First-principles data

ScMn6In6 in Immm, #71 by r²SCAN => Sc 3d projected DOS at the Fermi level (states/eV per Sc atom) 1.15, Mn 3d projected DOS at the Fermi level (states/eV per Mn atom) 0.50, In 5s projected DOS at the Fermi level (states/eV per In atom) 0.049, In 5p projected DOS at the Fermi level (states/eV per In atom) 0.29
Ru2AuZn9 in P4/mmm, #123 by r²SCAN => Ru 4d projected DOS at the Fermi level (states/eV per Ru atom) 1.04, Au 5d projected DOS at the Fermi level (states/eV per Au atom) 0.046, Zn 3d projected DOS at the Fermi level (states/eV per Zn atom) 0.009
Ba4Pt in Pm-3m, #221 by r²SCAN => Ba 5d projected DOS at the Fermi level (states/eV per Ba atom) 0.85, Pt 5d projected DOS at the Fermi level (states/eV per Pt atom) 0.044
MgNiSi2 in P21/m, #11 by r²SCAN => Ni 3d projected DOS at the Fermi level (states/eV per Ni atom) 0.35, Si 3p projected DOS at the Fermi level (states/eV per Si atom) 0.28
La6CoPtAu2 in P21/c by r²SCAN => La 5d projected DOS at the Fermi level (states/eV per La atom) 1.20, La 4f projected DOS at the Fermi level (states/eV per La atom) 0.12, Co 3d projected DOS at the Fermi level (states/eV per Co atom) 0.42, Pt 5d projected DOS at the Fermi level (states/eV per Pt atom) 0.13, Au 5d projected DOS at the Fermi level (states/eV per Au atom) 0.046
La3Pd3Au2 in P-62m, #189 by r²SCAN => La 5d projected DOS at the Fermi level (states/eV per La atom) 0.50, La 4f projected DOS at the Fermi level (states/eV per La atom) 0.061, Pd 4d projected DOS at the Fermi level (states/eV per Pd atom) 0.078, Au 5d projected DOS at the Fermi level (states/eV per Au atom) 0.027
Zr4TiZn7 in P-1, #2 by r²SCAN => Zr 4d projected DOS at the Fermi level (states/eV per Zr atom) 0.93, Ti 3d projected DOS at the Fermi level (states/eV per Ti atom) 1.14, Zn 3d projected DOS at the Fermi level (states/eV per Zn atom) 0.016
La4ScSb5 in I4/mmm, #139 by r2SCAN+rVV10 => La 5d projected DOS at the Fermi level (states/eV per La atom) 0.10, La 4f projected DOS at the Fermi level (states/eV per La atom) 0.022, Sc 3d projected DOS at the Fermi level (states/eV per Sc atom) 0.076, Sb 5s projected DOS at the Fermi level (states/eV per Sb atom) 0.00, Sb 5p projected DOS at the Fermi level (states/eV per Sb atom) 0.082